Computed values

With optB86b-vdW, we obtain for Ba₁₆CuZn₃Ga₄N₁₆ (No. 44) a cell volume of 1758 Å³ and a number of atoms in the cell of 80.